Calculated properties

crystal  space group  case  functional  remark  specific surface energy [J/m^2]
Gd₂FeOsB₄(101̄) surface  P2₁/m  -  r2SCAN meta-GGA  -  1.9
Ni7Ge4  Imm2  (010) surface, no spin  r2SCAN meta-GGA  -  1.6
Cs₂CaClI₃(010) surface  Immm  slab thickness = 12.1 Å  HSEsol  doubtful: it includes the strain energy of another functional's geometry  0.1
yttrium oxycyanamide (Y₂O₂(CN₂))  Immm  (103) facet  r2SCAN meta-GGA  -  0.8
PtAuCuIn(100) surface  I4̄m2  slab thickness = 9.9 Å  DFT-LDA  doubtful: it includes the strain energy of another functional's geometry  1.5
Os₄ZnAl₆Si(111̄) surface  C2  -  r2SCAN meta-GGA  may be polar  2.2
lithium sulfide (Li₂S)  P6₃/mmc  (0001) facet  r2SCAN meta-GGA  perhaps lowered by a distortion  0.3
Tm₃Mg₂Al(0001) surface  P3̄m1  -  r2SCAN meta-GGA  -  1.3